Simulation summary

Calculations on Mn₂Fe₂Co [R3̄m] with MACE-MPA-0 (machine-learned potential) yield a cell volume V (hexagonal axes, Z = 3) of 167.8 Å³.
With r2SCAN, we obtain for Sc2Ga [I4/mmm] a volume of the unit cell (6 atoms) of 124.9 Å³.